Simulation summary

[vdW-DF3-opt2] tetragonal PtPdGe (P4/nmm, No. 129): N(E) within ~0.4 eV of EF = 0.191 states/eV per atom
[DFT-r2SCAN] Hf2ZrN (Cmmm): N(E) within ~0.4 eV of EF = 0.489 states/eV per atom
[DFT-r2SCAN] rhombohedral NbWTi₂C₄ (R-3m, No. 166), neutral W_Nb, 32-atom cell: N(E) within ~0.4 eV of EF = 0.333 states/eV per atom
[DFT-HSE06] hexagonal BaPd₅ (P6/mmm, No. 191): N(E) within ~0.4 eV of EF = 0.632 states/eV per atom
[DFT-PBEsol] triclinic Ta₂Mo₄C₅ (P1, No. 1): N(E) within ~0.4 eV of EF = 0.455 states/eV per atom, alloy formation enthalpy from the C2/m parent compounds Mo₆C₅ and Ta₆C₅ = -9.189 meV per atom
[optB88-vdW] LaWN2 (P4/mmm): N(E) within ~0.4 eV of EF = 0.324 states/eV per atom
[DFT (LDA)] monoclinic Pd₂SnTe₃Se₃ (Cm, No. 8), neutral V_Te (5-fold site), 27-atom cell: N(E) within ~0.4 eV of EF = 0.488 states/eV per atom
[DFT-PBEsol] SrCuTeO6 (P-31c) (remark: doubtful: the cells may be in different spin or electronic states, so their differences needn't come from the stated change): N(E) within ~0.4 eV of EF = 0.506 states/eV per atom, configurational energy (P312 ordering taken as zero) = 2.412 meV per atom
[SG4] hexagonal diplatinum silicide, Ni_Pt (11-fold site), 8.33% Ni: N(E) within ~0.4 eV of EF = 0.233 states/eV per atom
[optPBE-vdW] HfZr2MoN4 (P3m1), neutral Hf vacancy, 32-atom cell: N(E) within ~0.4 eV of EF = 0.437 states/eV per atom
[OFR2] L12 titanium trialuminide: N(E) within ~0.4 eV of EF = 0.548 states/eV per atom
[DFT (LDA)] tetragonal TiRuPtAl (I-4m2, No. 119): N(E) within ~0.4 eV of EF = 0.366 states/eV per atom
[rev-vdW-DF2] hexagonal TiMoS₂Te₂ (P-6m2, No. 187), neutral Te_Ti, 24-atom cell: N(E) within ~0.4 eV of EF = 0.503 states/eV per atom, total spin moment per cell = 0.003 μB, largest on-site spin moment = 0.001 μB
[DFT-HSE06] tetragonal Cr₂NiAu (P4/mmm, No. 123): N(E) within ~0.4 eV of EF = 0.377 states/eV per atom, degree of spin polarisation around EF = -10.24 %, largest on-site spin moment = 3.900 μB
[DFT-HSE06] triclinic TaSnPtS₆ (P1, No. 1), Nb_Ta, 1 in 4 (remark: doubtful: the cells may differ in a second way, such as a distortion that only some of them made, so their differences needn't come from the stated change): N(E) within ~0.4 eV of EF = 0.147 states/eV per atom
[DFT-HSE06] Ta2Nb4Mo5W (Cm): N(E) within ~0.4 eV of EF = 0.618 states/eV per atom, alloy formation enthalpy from the P2/m parent compounds TaNb₂Mo₃ and TaNb₂W₃ = -0.012 meV per atom
[DFT-r2SCAN] tetragonal RuCo₆Zn (P4/mmm, No. 123): N(E) within ~0.4 eV of EF = 0.820 states/eV per atom, degree of spin polarisation around EF = -46.43 %, largest on-site spin moment = 1.897 μB
[DFT-PBEsol] monoclinic AlVO₃ (C2/m, No. 12), spins up-up-down: N(E) within ~0.4 eV of EF = 0.511 states/eV per atom, degree of spin polarisation around EF = 26.32 %, largest on-site spin moment = 1.647 μB, E − E(FM start) = 70.75 meV per V atom
[r2SCAN+D3(BJ)] Ba2LaTi3O9 (P2/m), Hf substituting for Ti (site 2 of 2), 1 in 6: N(E) within ~0.4 eV of EF = 0.239 states/eV per atom
[DFT-PBEsol] monoclinic Mn₄PdPtNi₆ (C2/m, No. 12) (remark: doubtful: it relaxed to a cell whose proportions differ from the given one's by over 8%): N(E) within ~0.4 eV of EF = 0.995 states/eV per atom, degree of spin polarisation around EF = 31.77 %, largest on-site spin moment = 3.300 μB, alloy formation enthalpy from the Cmmm parent compounds Mn₂PtNi₃ and Mn₂PdNi₃ = -1.958 meV per atom
[DFT-HSE06] tetragonal La₅In₂As (I4/mcm, No. 140), neutral As_In, 32-atom cell: N(E) within ~0.4 eV of EF = 0.763 states/eV per atom
[GAM] tetragonal Ba₂Pd₄CuSn₃ (P-4m2, No. 115), Sr_Ba, 1 in 8: N(E) within ~0.4 eV of EF = 0.579 states/eV per atom
[MVS] W2VO6 (P42/mnm): N(E) within ~0.4 eV of EF = 0.314 states/eV per atom, degree of spin polarisation around EF = 53.70 %, largest on-site spin moment = 1.845 μB
[DFT-r2SCAN] monoclinic PdCuTe₂Se₂ (P2, No. 3), 4 + 4 superlattice: N(E) within ~0.4 eV of EF = 0.439 states/eV per atom
[DFT-HSE06] orthorhombic Rh₂Si (Pnma, No. 62): N(E) within ~0.4 eV of EF = 0.491 states/eV per atom
[DFT-PBEsol] tetragonal Sc₂ZrTiCu₈ (I4/mmm, No. 139): N(E) within ~0.4 eV of EF = 0.435 states/eV per atom, degree of spin polarisation around EF = 5.18 %, shear modulus (VRH average) = 50.55 GPa, Young's modulus (Voigt–Reuss–Hill average) = 134.4 GPa, elastic stiffness c11 = 254.2 GPa, elastic stiffness c12 = 32.93 GPa
[DFT-PBEsol] Fe2As2O7 (C2/m), on the lattice of Fe2P2O7: N(E) within ~0.4 eV of EF = 0.539 states/eV per atom, degree of spin polarisation around EF = -98.17 %, largest on-site spin moment = 3.432 μB
[DFT-PBEsol] tetragonal Zr₃MoRh₂ (P4/mmm, No. 123), Ti_Zr (14-fold site), 1 in 12: N(E) within ~0.4 eV of EF = 0.692 states/eV per atom
[DFT-r2SCAN] orthorhombic HfWSi (Pnma, No. 62): N(E) within ~0.4 eV of EF = 0.371 states/eV per atom
[vdW-DF3-opt2] hexagonal MoNi₇ (P-6m2, No. 187): N(E) within ~0.4 eV of EF = 1.433 states/eV per atom
[optB86b-vdW] orthorhombic FeAl₃Si₂ (Pbcn, No. 60), Zn_Fe, 25% Zn: N(E) within ~0.4 eV of EF = 0.295 states/eV per atom
[r2SCAN+rVV10] orthorhombic V₂Pd (Cmcm, No. 63): N(E) within ~0.4 eV of EF = 1.001 states/eV per atom